Simulation summary

When Eu₃Ni₁₃B₂ (space group P6/mmm, no. 191) is calculated with r²SCAN, the total magnetic moment per atom is 0.94 μ_B/atom.

We ran GGA-PBEsol on Co₂Ge (space group Pnma, no. 62) (ferromagnetic) and found that its total magnetic moment per atom is 0.25 μ_B/atom.

We ran r2SCAN+U on Tl2SrPuCl8 (space group P-1) and found that its total magnetic moment per atom is 0.33 μ_B/atom.

We ran r²SCAN on TiTa₈W₂ (space group C2/m, no. 12) (remark: the magnetic order is undecided) and found that its total magnetic moment per atom is 0.00 μ_B/atom.

When Rb₂NaAlO₃ (space group C2/m, no. 12) is calculated with r2SCAN+rVV10, the total magnetic moment per atom is 0.00 μ_B/atom.

We ran r2SCAN+U on MnTiO4 (space group I-4m2) and found that its total magnetic moment per atom is 0.50 μ_B/atom.

We ran r2SCAN+rVV10 on NaBiTe₂ (space group R3̄m, no. 166) and found that its total magnetic moment per atom is 0.00 μ_B/atom.

We ran r2SCAN+rVV10 on Tl2HgTcCl8 (space group P-1) and found that its total magnetic moment per atom is 0.00 μ_B/atom.

When RuOsSi4 (space group Cmce) is calculated with r²SCAN, the total magnetic moment per atom is 0.00 μ_B/atom.

When NaCa₆Ni₃O₁₂ (space group C2, no. 5) is calculated with r2SCANh (remark: the magnetic order is undecided), the total magnetic moment per atom is 0.05 μ_B/atom.

We ran r²SCAN on LaHfRh (space group I4/mmm, no. 139) and found that its total magnetic moment per atom is 0.00 μ_B/atom.

When AgPd₂S₃ (space group P3̄m1, no. 164) is calculated with r²SCAN, the total magnetic moment per atom is 0.00 μ_B/atom.

When Er2LuC2 (space group C2/m) is calculated with r²SCAN (remark: 4f moments left out; the magnetic order is undecided), the total magnetic moment per atom is 0.20 μ_B/atom.

We ran DFT-LDA on Ir2Co2SiGe (space group P4mm) (1 + 1 superlattice) and found that its total magnetic moment per atom is 0.16 μ_B/atom.

When CsAgZrSeS₂ (space group P2₁/m, no. 11) is calculated with r²SCAN, the total magnetic moment per atom is 0.00 μ_B/atom.

When alpha-CaAlF₅ is calculated with r²SCAN, the total magnetic moment per atom is 0.00 μ_B/atom.